Calculated properties

formula	symmetry	method	remark	ΔEf [eV per atom]
Sc2Os3Co	R-3m	BEEF-vdW	doubtful: it includes the strain energy of another functional's geometry	-0.35
Ti6Sn2C	P-3m1	r2SCAN	-	-0.54
K2LiNpS4	P2/m	r2SCAN	-	-1.55
Y2Pt6Al	C2/m	r2SCAN	-	-1.16
Ta3W	Immm	r2SCAN	-	-0.06
Mg2Ag3Au4	C2/m	r2SCAN	-	-0.31
Y2MnNiGe4	Amm2	r2SCAN	-	-0.59
MgCdZn2Se4	P3m1	WC	doubtful: it includes the strain energy of another functional's geometry	-0.76
VHSe2	R3m	r2SCAN+rVV10	-	-0.61
BaAg2P4	Fddd	r2SCAN+rVV10	-	-0.46
SrRu2Al2B	P4/mmm	r2SCAN	-	-0.52
C2H5N5	P21/c	r2SCAN+rVV10	-	-0.02